When In1 Rh1 Sn1 (space group F-43m, cubic) is calculated with r2SCAN meta-GGA, the energy above hull is 50 meV/atom, the cohesive energy is 4.11 eV/atom, the states at Fermi level is 0.47 per eV per atom, the unenhanced Sommerfeld coefficient is 3.36 mJ/(mol K²), the density is 8.87 g/cm³ and the formation energy with spin-orbit coupling is -0.412 eV/atom. When TiW2N (space group P4/nmm) is calculated with PBEsol+DMFT, the electronic heat capacity coefficient γ is 6.356 mJ/(mol K²). We ran r2SCAN meta-GGA on Ca1 Rh1 Sn2 (space group Cmcm, orthorhombic) and found that its energy above hull is 0.0 meV/atom, its cohesive energy is 4.21 eV/atom, its states at Fermi level is 0.35 per eV per atom, its unenhanced Sommerfeld coefficient is 3.32 mJ/(mol K²), its density is 7.11 g/cm³ and its formation energy with spin-orbit coupling is -0.695 eV/atom. Measurements on Ni (Fm-3m) find a heat capacity of 26 J/(mol K) (300 K, bulk). We ran r2SCAN meta-GGA on hcp Ni and found that its isochoric heat capacity (50 K) is 4.1 J/(mol K), its isochoric heat capacity (100 K) is 13.7 J/(mol K), its isochoric heat capacity (200 K) is 21.1 J/(mol K), its isochoric heat capacity (298 K) is 23.1 J/(mol K), its isochoric heat capacity (600 K) is 24.5 J/(mol K) and its isochoric heat capacity (1000 K) is 24.8 J/(mol K). When Cr1 Mn2 O4 (space group C2/c, monoclinic) is calculated with r2SCAN+U, the vibrational entropy (50 K) is 4.2 J/(mol K), the vibrational entropy (100 K) is 22.4 J/(mol K), the vibrational entropy (200 K) is 71.4 J/(mol K), the vibrational entropy (298 K) is 118.3 J/(mol K), the vibrational entropy (600 K) is 222.6 J/(mol K) and the vibrational entropy (1000 K) is 307.3 J/(mol K). When As1 Nd1 O1 Zn1 (space group P4/nmm, tetragonal) is calculated with r2SCAN meta-GGA, the isochoric heat capacity (50 K) is 28.4 J/(mol K), the isochoric heat capacity (100 K) is 57.2 J/(mol K), the isochoric heat capacity (200 K) is 81.2 J/(mol K), the isochoric heat capacity (298 K) is 90.0 J/(mol K), the isochoric heat capacity (600 K) is 97.2 J/(mol K) and the isochoric heat capacity (1000 K) is 98.8 J/(mol K). When In4 Pd2 Tm5 (space group Pbam, orthorhombic) is calculated with r2SCAN meta-GGA, the energy above hull is 0.0 meV/atom, the states at Fermi level is 0.53 per eV per atom, the unenhanced Sommerfeld coefficient is 13.8 mJ/(mol K²) and the density is 9.85 g/cm³. We ran r2SCAN meta-GGA on Cu1 Fe1 Pt1 Rh1 (space group F-43m, cubic) and found that its energy above hull is 8 meV/atom, its cohesive energy is 5.15 eV/atom, its states at Fermi level is 0.27 per eV per atom, its unenhanced Sommerfeld coefficient is 2.56 mJ/(mol K²), its density is 13.02 g/cm³ and its formation energy with spin-orbit coupling is -0.224 eV/atom. We ran r2SCAN, harmonic on Cu1 Ge12 P3 Si16 (space group P1, triclinic) and found that its ratio of the lowest phonon gap's upper edge to its lower (1 if there is no gap) by r2SCAN is 1, its zero-point energy by r2SCAN is 50.5 meV per atom and its vibrational entropy at 298 K by r2SCAN is 768 J/(mol K). When TiNiGe (space group P4/nmm) is calculated with PBEsol+DMFT, the electronic heat capacity coefficient γ is 4.809 mJ/(mol K²). When IrSb2 (space group P21/c) (element: Sb) is calculated with r2SCAN+rVV10, harmonic, the ratio of the lowest phonon gap's upper edge to its lower (1 if there is no gap) by r2SCAN is 1, the zero-point energy by r2SCAN is 28.6 meV per atom, the vibrational entropy at 298 K by r2SCAN is 103.8 J/(mol K), the mean frequency of Sb's vibrations by r2SCAN is 159 cm⁻¹, the mean force constant of Sb by r2SCAN is 200 N/m and the root-mean-square displacement of Sb along one axis at 0 K by r2SCAN is 0.0317 Å. We ran PBEsol+DMFT on As3 Ba2 Fe2 Rh2 Sb1 (space group C2, monoclinic) and found that its electronic heat capacity coefficient γ is 20.19 mJ/(mol K²). We ran PBEsol+DMFT on Co3 Mn8 Nb1 (space group P3m1, trigonal) and found that its electronic heat capacity coefficient γ is 96.66 mJ/(mol K²). When Al4 Pt1 Si1 (space group P4/mmm, tetragonal) is calculated with r2SCAN meta-GGA, the energy above hull is 0.0 meV/atom, the cohesive energy is 4.62 eV/atom, the states at Fermi level is 0.24 per eV per atom, the unenhanced Sommerfeld coefficient is 3.42 mJ/(mol K²), the density is 5.27 g/cm³ and the formation energy with spin-orbit coupling is -0.505 eV/atom. When MnPt8Al2 (space group C2/m) is calculated with r2SCAN meta-GGA, the energy above hull is 78 meV/atom, the cohesive energy is 5.70 eV/atom, the states at Fermi level is 0.64 per eV per atom, the unenhanced Sommerfeld coefficient is 16.5 mJ/(mol K²), the density is 16.91 g/cm³ and the formation energy with spin-orbit coupling is -0.597 eV/atom. When La3 Pd12 Zr1 (space group P4/mmm, tetragonal) is calculated with r2SCAN meta-GGA, the energy above hull is 5 meV/atom, the cohesive energy is 4.99 eV/atom, the states at Fermi level is 0.21 per eV per atom, the unenhanced Sommerfeld coefficient is 8.0 mJ/(mol K²) and the density is 10.37 g/cm³.